Calculated properties

With r2SCAN+rVV10, we obtain for monoclinic copper indium bromide Cu2InBr8 [C2/m] a magnetic moment at the Cu site of 0.27 Bohr magnetons. Calculations on monoclinic CsCeP4O12 [P2_1] with r2SCAN+U yield a magnetic moment at the Ce site of 0.95 Bohr magnetons. With r2SCAN+U, we obtain for trigonal lithium manganese vanadium fluoride LiMnVF6 [P321] a magnetic moment at the Mn site of 4.25 Bohr magnetons and a magnetic moment at the V site of -1.52 Bohr magnetons. With r2SCAN, we obtain for tetragonal manganese cobalt germanide Mn2CoGe [P4/mmm] a magnetic moment at the Mn site of 3.55 Bohr magnetons, a magnetic moment at the Co site of 1.92 Bohr magnetons and a magnetic moment at the Ge site of -0.12 Bohr magnetons. With r2SCAN+rVV10, we obtain for trigonal rubidium sodium tantalum bromide RbNaTaBr6 [P-31c] a magnetic moment at the Ta site of 0.62 Bohr magnetons. Calculations on rhombohedral thallium beryllium neptunium chloride TlBe2NpCl8 [R-3] with r2SCAN+rVV10 yield a magnetic moment at the Np site of 3.70 Bohr magnetons. With r2SCAN+U, we obtain for trigonal tantalum vanadium molybdenum oxide TaVMoO6 [P-31c] a magnetic moment at the Ta site of 0.05 Bohr magnetons, a magnetic moment at the V site of 1.49 Bohr magnetons and a magnetic moment at the Mo site of 1.28 Bohr magnetons. Calculations on rhombohedral indium ruthenium fluoride InRuF6 [R-3] with r2SCAN yield a magnetic moment at the Ru site of 0.66 Bohr magnetons. With r2SCAN+U, we obtain for Ba2MnCrO6 [C2/m] a magnetic moment at the Mn site of 2.51 Bohr magnetons and a magnetic moment at the Cr site of -1.56 Bohr magnetons. With r2SCAN, we obtain for B2 ThAs a magnetic moment at the Th site of 0.29 Bohr magnetons. Calculations on hexagonal potassium europium oxide KEuO2 [P6_3/mmc] with r2SCAN yield a magnetic moment at the Eu site of 6.00 Bohr magnetons and a magnetic moment at the O site of -0.10 Bohr magnetons. Calculations on rhombohedral platinum scandium oxide PtSc6O12 [R-3] with r2SCAN yield a magnetic moment at the Pt site of 0.58 Bohr magnetons. With r2SCAN, we obtain for monoclinic thallium chromium plutonium sulfide Tl3Cr2PuS6 [C2/m] a magnetic moment at the Cr site of 2.85 Bohr magnetons and a magnetic moment at the Pu site of 4.65 Bohr magnetons. Calculations on monoclinic calcium copper rhodium oxide Ca3CuRhO6 [C2/c] with r2SCAN yield a magnetic moment at the Cu site of 0.58 Bohr magnetons and a magnetic moment at the Rh site of -0.47 Bohr magnetons. With r2SCAN, we obtain for tetragonal intermetallic HfTa2Mn3 [P4/mmm] a magnetic moment at the Hf site of -0.08 Bohr magnetons and a magnetic moment at the Ta site of -0.11 Bohr magnetons. Calculations on Sr2CuF6 [Cmce] with r2SCAN yield a magnetic moment at the Cu site of 0.76 Bohr magnetons. With r2SCAN, we obtain for RbCd(SO4)2 [P-3] a magnetic moment at the Cd site of 0.04 Bohr magnetons. Calculations on rhombohedral barium neptunium plutonium oxide Ba4NpPu3O12 [R-3] with r2SCAN+U yield a magnetic moment at the Np site of -2.60 Bohr magnetons and a magnetic moment at the Pu site of 3.57 Bohr magnetons. With r2SCAN+U, we obtain for BaFeNpO5 [C2/c] a magnetic moment at the Fe site of 3.31 Bohr magnetons and a magnetic moment at the Np site of 1.12 Bohr magnetons. Calculations on V6NiSb [Pm-3] with r2SCAN yield a magnetic moment at the V site of 0.42 Bohr magnetons and a magnetic moment at the Ni site of 0.54 Bohr magnetons. Calculations on trigonal lithium vanadium fluoride Li4V2F9 [P-3c1] with r2SCAN+U yield a magnetic moment at the V site of 1.86 Bohr magnetons. With r2SCAN, we obtain for orthorhombic iron nickel nitride Fe3NiN [Cmcm] a magnetic moment at the Ni site of 0.95 Bohr magnetons and a magnetic moment at the N site of 0.05 Bohr magnetons.